| Compound | Space group | System | Theory | Result | experiment |
|---|---|---|---|---|---|
| HfMoGe | Pnma, orthorhombic | - | PBEsol | calculated density 11.47 g/cc; ΔE vs. competing phases -39 meV per atom; total DOS at the Fermi energy 0.42 per eV per atom | - |
| NaCl-type strontium oxide | - | - | the RPA on formation and cohesion (on r²SCAN's orbitals) | cohesive energy E_coh from ACFDT-RPA 5.03 eV/atom; formation energy from exact exchange plus RPA correlation (EXX+RPA) -3.03 eV/atom | cohesive energy = 247 kcal/mol (298 K), formation enthalpy = -592.3 kJ/mol (298 K) |
| Ru(0001) on Ga2O3(0001) (corundum structure) | - | - | r²SCAN+rVV10 | equilibrium interfacial distance d0 2.06 Å | - |
| AgZn2GaTe4 | I-42m, tetragonal | - | HSE06 | volume 30 Å^3/atom | - |
| RbSc2Cl6 | C2/m, monoclinic | - | r²SCAN+rVV10 shifted to the HSE06 gap | calculated onset–gap separation (E_onset − E_gap) 0.07 eV; direct optical absorption onset E_onset at 10 μm⁻¹ 1.97 eV; η_max of an ideal 0.5 μm thick solar cell (direct transitions only) 20.7 % | - |
| Cu3Fe4(PO4)6 | P-1, triclinic | - | HSE06 | calculated VBM–CBM gap 3.5 eV | - |
| HfIrPdAl | F-43m | - | r2SCAN | ε2^inter(3 eV) 9.2; ε2^inter(5 eV) 12 | - |
| NiAs-type titanium monoantimonide | - | (20-23) surface plane | r2SCAN | surface energy 1.1 J/m^2 | - |
| MnCuGaAl | Pmmm, orthorhombic | - | r2SCAN | spectral extent of optical hyperbolicity 0.00 eV; ⟨ε2^inter⟩ (800–2500 nm) 17 | - |
| MnNi3 | Cmmm | - | r2SCAN | ε2^inter(3 eV) 14; ε2^inter(5 eV) 7.8 | - |
| CaLaAl3O7 | P21, monoclinic | - | r2SCAN | ⟨V_Bader⟩(Ca) 12.8 Å³; ⟨V_Bader⟩(La) 18.4 Å³; ⟨V_Bader⟩(Al) 3.5 Å³; ⟨V_Bader⟩(O) 16.5 Å³ | - |
| Y2RhCu3 | Fmmm, orthorhombic | - | r2SCAN | PDOS(EF) of yttrium 4d orbitals per eV per atom of Y 0.83; PDOS(EF) of rhodium 4d orbitals per eV per atom of Rh 0.38; PDOS(EF) of copper 3d orbitals per eV per atom of Cu 0.093 | - |